{"formula": "TiNiIn5", "sg": "P4/mmm, no. 123", "xc": "GGA-PBEsol", "second-order elastic constant C33 [GPa]": 109.8, "second-order elastic constant C44 [GPa]": 14.19, "ν (Hill average)": 0.387, "speed of sound (longitudinal, polycrystalline) [km s⁻¹]": 3.721, "v_t (polycrystal) [km s⁻¹]": 1.596, "Debye temperature from elastic constants [K]": 198.1}
{"formula": "KLa2OsO6", "sg": "P21/c, no. 14", "xc": "r²SCAN", "cohesive energy per atom with spin-orbit coupling (SOC) [eV atom⁻¹]": 5.91}